Computed values

crystal, space group, case, method, theoretical band gap [eV], experimental value
tetragonal dizirconium silicide (Zr₂Si), I4/mcm, -1.6% isotropic strain within the (001) plane, HSE06, 0.0, "unstrained Zr2Si (tetragonal, I4/mcm): band gap = 0 eV (metallic, no gap)"
rhombohedral Rb₃B₆O₁₀Br, R3m, -, r2SCAN, 5.8, -
orthorhombic thallium(III) sulfide (Tl₂S₃), Cmc2₁, -, r2SCAN+rVV10, 0.8, -
triclinic C₅H₁₁NO₅S, P-1, -, HSE06, 6.9, -
monoclinic Zr₃Pt₄Sb₄, Cm, -, HSE06, 1.1, -
monoclinic Mn₃Bi₂Se₂, C2/m, -, r2SCAN, 0.0, -
hexagonal Hf₄AlPb₂N₂, P6₃/mmc, -, r2SCAN+rVV10, 0.0, -
monoclinic PtSiSb, P2₁/c, -, HSE06, 0.3, -
rhombohedral Ga₄AlNSb₄, R3m, -, TPSS, 0.0, -
tetragonal Hf₄FeCo, I422, -, r2SCAN, 0.0, -
rhombohedral Ga₃B₂NP₄, R3m, "(11-20) slab, 5.2 Å thick", HISS+SOC, 0.8, -
Ta5WCo4, P4/mmm, on the lattice of Ta5WMo4, HISS, 0.0, -